DFT results

| crystal | space group | case | method | remark | result |
|---|---|---|---|---|---|
| tetragonal Mn2CoRu | #123 | - | r²SCAN | - | m(Mn) 3.21 μ_B; m(Co) 1.54 μ_B; m(Ru) -0.54 μ_B |
| monoclinic FrLiF2 | #15 | - | r2SCAN with spin–orbit coupling | - | r²SCAN bandgap including SOC 6.40 eV |
| ScNi6Sn6 | P6/mmm | - | r²SCAN | - | ε″ (interband, 3 eV) 15; ε″ (interband, 5 eV) 11 |
| PdPbSe | Pca21 | - | PBEsol+DMFT | - | largest local d moment surviving at long times in the paramagnet 0.016 μ_B; max. instantaneous d moment 0.799 μ_B; quasiparticle mass enhancement 1/Z 1.022 |
| monoclinic CuZn23Mo7TcN32 | #8 | no spin | r2SCANh | - | mean atomic volume 12.0 Å^3/atom |
| RbKS | Pnma | Rb vacancy, in the growth that favours it most | r2SCAN+rVV10 with HSE06 band edges | further charges may be stable | defect formation energy at mid-gap 0.23 eV |
| film of NbIr(101) [P4/mmm] on Bi2O2Te(112) [I4/mmm] | - | - | r2SCAN+rVV10 | - | shortest interatomic distance across the interface 1.92 Å |
| orthorhombic KLiY2Te4 | #63 | - | r2SCAN+rVV10 | - | energy above hull (E_hull) 32 meV/atom; E_coh per atom 4.22 eV per atom; ρ_calc 4.79 g/cm3; E_form (SOC) -1.559 eV per atom |